Computed values

Formula  Space group  Functional  Lowest zone-center optical phonon frequency (negative if imaginary) [cm-1]
monoclinic Ni2PtCo2  No. 12  DFT-PBEsol  158.7